DFT results

Crystal; Space group; Case; Method; Remark; net spin moment [Bohr magnetons per atom]
hexagonal HHoSe; #187; -; BEEF-vdW; not the ground state; 1.3
orthorhombic La₄LiO₈Pd; #65; -; r²SCAN; -; 0.0
monoclinic Ca₅Ge₆Hf₃O₂₈SiTe; #6; -; r²SCAN; -; 0.0
trigonal K₈LiTe; #164; -; r²SCAN; -; 0.0
orthorhombic CrGe₄; #65; -; r²SCAN; -; 0.0
tetragonal Fe₃MoO₁₂Sr₄; #123; -; r2SCAN+U; -; 0.2
monoclinic Ba₂CaCr₂F₁₄; #13; -; r2SCAN+U; -; 0.2
monoclinic Cr₂S₄Zr; #12; (001) surface plane, 5.4 Å thick film; HSE; -; 0.9
tetragonal Ce₈Gd₂O₁₉; #115; -; r2SCAN+U; -; 0.0
RhZn4; I4/m; -; r²SCAN; -; 0.0
orthorhombic O₅RuZn₃; #51; -; r²SCAN; -; 0.0
hexagonal Mo₃S₈V; #187; (0001) biaxial strain, ε = -0.75%; HSE06+D3(BJ); -; 0.1
cubic IrMnSnTi; #216; (110) surface plane, 4.4 Å thick film; r²SCAN; doubtful; 0.8
monoclinic Fe₅InS₈; #12; -; r²SCAN; -; 0.4
tetragonal GaGe₃Ni₁₂; #123; -; r²SCAN; -; 0.1
cubic Ni₆SrY₁₂; #204; -; r²SCAN; -; 0.0